Simulation summary

r²SCAN+rVV10 predicts that Hg3SbI2Cl (Pm) has a lowest hole effective mass in any crystal direction of 0.07 m₀, a hole effective mass in the heaviest direction of 2.36 m₀, a m*_DOS,h of 0.58 m₀, a VB1–VB2 splitting at the VBM of 0.47 eV, a closest approach in energy of the top valence band to the next lower band around the VBM of 0.34 eV and a splitting between the spin-up and spin-down valence band maxima of 0.00 eV.